Simulation summary

We ran r2SCAN on the Mössbauer signal from 151Eu nuclei in Eu6BaH2Si3B6O26 (No. 183) and found that its isomer shift against EuF3 (Eu) is 1.5 mm/s.
When Au2Pt3Pd3 (No. 12) is calculated with r2SCAN, the magnetisation is 0.056 T and the spin polarisation at Fermi level is -10 %.
When Al on Sn's site in MgSnAsP (I212121) (in the growth that favours it most) is calculated with r²SCAN+rVV10 with HSE06 band edges, the formation energy with Fermi level at valence band top (charge +1) is 1.57 eV, the formation energy with Fermi level at valence band top (charge 0) is 1.49 eV and the formation energy with Fermi level at valence band top (charge -1) is 1.53 eV.
We ran r2SCAN on RhAlCdS4 (No. 91) and found that its electron effective mass is 0.94 electron masses.
We ran r²SCAN + SOC on CoMnY2 (No. 160) and found that its orbital moments (spins along a, Co) is 0.023 μB.
When Ga2MgLuSrS6F (No. 149) is calculated with r²SCAN+rVV10, the bulk modulus is 56 GPa.
When InNi2 (No. 63) is calculated with r2SCAN, the density of states within about 0.2 eV of the Fermi level is 0.688 states/eV per atom and the energy relative to the P63/mmc structure is -19.30 meV/atom.
We ran r2SCAN on SnZnCu2SeS3 (No. 1) and found that its shear modulus is 30.7 GPa, its Young's modulus is 80.9 GPa, its Poisson ratio is 0.32, its density is 4.90 g/cm³, its hydrostatic bulk modulus is 73.6 GPa and its universal anisotropy index is 0.90.
We ran r2SCAN on AgNdAs2 (No. 129) and found that its states at the Fermi level per eV per atom of its element (Nd 5d) is 0.14, its states at the Fermi level per eV per atom of its element (Ag 4d) is 0.049, its states at the Fermi level per eV per atom of its element (As 4s) is 0.022 and its states at the Fermi level per eV per atom of its element (As 4p) is 0.29.
We ran r2SCAN on W2MnB2 (Immm) and found that its site moments (Mn) is 1.99 μB.
We ran PBEsol on Zr2Co2Hf3Si5 (No. 25) and found that its formation energy is -0.32 eV per atom.
We ran r2SCAN on pyrochlore gadolinium titanate(110) (terminated by a half-occupied layer of GdTi, with 2 O beneath, from the bulk band edges) and found that its surface ionization energy is 6.14 eV.
When Vac_Si in MgSiAsP (No. 9) (Δμ at the growth limit of lowest defect ΔHf) is calculated with r²SCAN with HSE06 band edges (remark: further charges may be stable), the formation energy with Fermi level at valence band top (charge +3) is 1.96 eV, the formation energy with Fermi level at valence band top (charge +2) is 1.15 eV, the formation energy with Fermi level at valence band top (charge +1) is 1.79 eV, the formation energy with Fermi level at valence band top (charge 0) is 2.50 eV, the formation energy with Fermi level at valence band top (charge -1) is 4.29 eV and the formation energy with Fermi level at valence band top (charge -2) is 6.01 eV.
We ran r²SCAN+rVV10 on C7H14N4O5S (P1) and found that its nearest neighbours (H–O) is 0.98 Å, its nearest neighbours (H–N) is 1.02 Å, its nearest neighbours (C–H) is 1.09 Å, its nearest neighbours (C–N) is 1.30 Å and its nearest neighbours (C–S) is 1.67 Å.
We ran r²SCAN+U on AlFeMn2O6 (No. 1) and found that its magnetisation is 0.36 T.
We ran r²SCAN+rVV10 with HSE06 band edges on interstitial Sn in TiSnO3 (P21/m) (in the growth that favours it most) (remark: further charges may be stable) and found that its formation energy with Fermi level at valence band top (charge +2) is 0.27 eV, its formation energy with Fermi level at valence band top (charge +1) is 2.14 eV and its formation energy with Fermi level at valence band top (charge 0) is 4.36 eV.
We ran LDA on hafnium mononitride (HfN) (No. 194) (starting model isostructural with NiAs) (remark: doubtful: it includes the strain energy of another functional's geometry) and found that its energy relative to the P63/mmc structure is 347.7 meV/atom.
We ran r2SCAN on PtIrFe2 (No. 123) and found that its absorption of a small sphere in water (400 to 700 nm) is 7.8 μm²/μm³ and its absorption of a small sphere in water (700 to 1350 nm) is 2.7 μm²/μm³.
When Lu6Ge4O17(10-2) (No. 13) (O-terminated, with a half-occupied layer of O and Lu beneath) is calculated with r2SCAN, the surface energy is 1.20 J/m².
We ran r2SCAN on InZnAg4 (No. 123) and found that its permittivity at 633 nm (ε1) is -13 and its permittivity at 633 nm (ε2) is 8.2.
When F_N in La2NBr2F (No. 72) is calculated with r²SCAN with HSE06 band edges (remark: further charges may be stable), the unpaired electrons (charge +2) is 0.00 and the unpaired electrons (charge +1) is 1.
We ran r²SCAN with HSE06 band edges on C_i in aluminum tetraoxycarbide (Al4CO4) (No. 36) and found that its unpaired electrons (charge +2) is 0.00, its unpaired electrons (charge +1) is 1, its unpaired electrons (charge 0) is 2, its unpaired electrons (charge -1) is 1 and its unpaired electrons (charge -2) is 0.00.
We ran r²SCAN+U on NiSb2O6 (P42/mnm) and found that its bulk over shear modulus is 1.96, its longitudinal sound speed is 7.18 km/s, its transverse sound speed is 3.95 km/s, its mean sound speed is 4.41 km/s, its Debye temperature is 587 K and its minimum lattice thermal conductivity is 1.7 W/(m K).
When DyCsGeI6 (No. 149) is calculated with r²SCAN+rVV10, the hydrostatic bulk modulus is 8.6 GPa.